Simulation summary

* monoclinic K3TeI7 (space group Cm): r2SCAN+rVV10 mean K Bader volume 23.8 Å^3, mean Te Bader volume 24.6 Å^3, mean I Bader volume 52.8 Å^3
* tetragonal Ca3GaSbO7 (space group I4mm): DFT-HSE06 V/N 13 Å3/atom
* tetragonal K5AgO2Se (space group P4/mmm): PET-MAD-S 1.6 (machine-learned potential) C44 2.69 GPa, VRH Poisson's ratio 0.369, polycrystalline longitudinal sound velocity 3.689 km s⁻¹, shear sound speed (polycrystalline) 1.679 km s⁻¹, θD from elastic constants 185.2 K
* tetragonal YRh2Si2 (space group I4/mmm): DFT-r2SCAN CIELAB lightness L* 79, colour parameter a* -5, b* 14, chroma (C*ab) 15
* cubic Mg6GeO8 (space group Fm-3m), biaxial ε∥ = -1.6%, (001) plane: r2SCAN+rVV10 electron band mass 0.37 m_e
* triclinic K2Mo2O7 (space group P-1): DFT-r2SCAN degree of elongation of the equilibrium particle shape 1.13, flatness of the Wulff polyhedron 1.234, Wulff area ratio A_{hkl}/A_total for the dominant form 21 %, Wulff-averaged surface energy 0.30 J/m², formation energy at a particle size of 5 nm -2.211 eV atom⁻¹, sphericity of the equilibrium crystal shape 0.92
* orthorhombic ErPtSi (space group Pnma): DFT-r2SCAN 5d-projected electron count per Er site in the occupied bands 2.2, normalized first moment of the occupied Er 5d projected density of states about EF -3.12 eV, 5d-projected electron count per Pt site in the occupied bands 8.9, normalized first moment of the occupied Pt 5d projected density of states about EF -4.11 eV, 3p-projected electron count per Si site in the occupied bands 3.0, normalized first moment of the occupied Si 3p projected density of states about EF -3.49 eV
* InS(101) (Pnnm) covered by InVO4(011) (Cmcm): r2SCAN+rVV10 ideal work of separation 0.70 J/m², shortest distance across the interface 2.26 Å, dipole-induced potential shift at the interface 0.38 eV
* orthorhombic LaI3 (space group Cmcm), T/K = 600: r2SCAN+rVV10 phonon thermal conductivity in the a direction inside one 100 nm grain 0.87 W/m-K, κL along b in a single 100 nm grain 0.20 W/m-K, κL along c in a single 100 nm grain 0.77 W/m-K
* rhombohedral CaCuAu4Al2 (space group R-3m): DFT-r2SCAN B0 87 GPa
* monoclinic Zr4RhPdP2 (space group Pm): PET-OMat-S (machine-learned potential) lowest q = 0 optical phonon frequency ν_opt (minus sign if imaginary) 97.63 cm⁻¹
* cubic Na3SbO3 (space group I-43m), Na(Sb): r2SCAN with HSE06 band edges (remark: further charges may be stable) PL FWHM (300 K, hole capture, initial charge -2) 0.44 eV
* tetragonal ScCoPt5Sn (space group P4/mmm): DFT-r2SCAN energy relative to the most stable decomposition products 44 meV per atom
* tetragonal LaMg5Ru2 (space group P4_2/ncm), Ru-99 Moessbauer spectrometry: DFT-r2SCAN Ru Mössbauer shift δ (w.r.t. Ru metal) -0.38 mm/s, nuclear quadrupole coupling constant of ruthenium 0.88 mm/s, Vzz(Ru) 11.4 ×10²¹ V/m², ruthenium electric field gradient (EFG) asymmetry parameter 0.72
* orthorhombic Ca2NiRhZn (space group Imm2): DFT-r2SCAN ε2^inter(0.5 eV) 48, ε2^inter(0.75 eV) 31, ε2^inter(1 eV) 21, ε2^inter(1.25 eV) 23, ε2^inter(1.5 eV) 18, ε2^inter(2 eV) 14
* AcCuCl4 (space group I41/a): r2SCAN+rVV10 mean Cu Bader volume 13.8 Å^3, mean Ac Bader volume 23.3 Å^3, mean Cl Bader volume 28.5 Å^3